According to r²SCAN, FeMn2CoAl2 (I4/mmm) has a density of states within about 0.4 eV of the Fermi energy of 0.667 states/eV per atom, a degree of spin polarisation around EF of -44.24 %, a largest normal-mode wavenumber at the simulation cell's Brillouin-zone center of 365.7 cm-1, a largest local spin magnetic moment μ_spin of 3.383 μ_B and a ΔH_mix relative to FeCo3Al2 (P4/mmm) and FeMn3Al2 (P4/mmm) of 65.86 meV per atom.
At the PBEsol+SOC level, Ag2InScTi2 (#107) shows a density of states within about 0.4 eV of the Fermi energy of 1.134 states/eV per atom, a largest local spin magnetic moment μ_spin of 0.867 μ_B and a magnitude of the largest atomic orbital magnetic moment of 0.018 μ_B.
According to r²SCAN, Ag3MnSe4 (#121) (spins ferromagnetic) has a density of states within about 0.4 eV of the Fermi energy of 0.490 states/eV per atom, a degree of spin polarisation around EF of 49.52 % and a largest local spin magnetic moment μ_spin of 3.080 μ_B.
According to r²SCAN, a neutral C interstitial in Ti2TaFe (P4/mmm) (32-atom cell) has a density of states within about 0.4 eV of the Fermi energy of 0.695 states/eV per atom.
According to vdW-DF-cx, a neutral Ag monovacancy (V_Ag) in AgAl7La2 (#99) (40-atom cell) has a density of states within about 0.4 eV of the Fermi energy of 0.376 states/eV per atom.
According to WC, InTe (#225) has a density of states within about 0.4 eV of the Fermi energy of 0.426 states/eV per atom.
At the GGA-PBEsol level, neutral B at an interstitial site (B_i) in Ga3La2SnZn4 (#115) (30-atom cell) shows a density of states within about 0.4 eV of the Fermi energy of 0.344 states/eV per atom.
At the OFR2 level, Cu6O8Zn (#225) shows a density of states within about 0.4 eV of the Fermi energy of 0.464 states/eV per atom.
According to r²SCAN, CdCu3Ti8 (#12) (+2.4% uniaxial strain along [001]) has a density of states within about 0.4 eV of the Fermi energy of 0.821 states/eV per atom, a ΔE vs. the undeformed cell of 2.262 meV per atom and a stress along the uniaxial loading direction (positive for tension) of 1.819 GPa.
At the BLYP level, NaCl-type InP shows a density of states within about 0.4 eV of the Fermi energy of 0.534 states/eV per atom.
According to HSE, neutral H at an interstitial site (H_i) in Mo8Ti (#139) (27-atom cell) has a density of states within about 0.4 eV of the Fermi energy of 0.404 states/eV per atom.
According to HSE, Ag3NbPdPt (#1) has a density of states within about 0.4 eV of the Fermi energy of 0.483 states/eV per atom.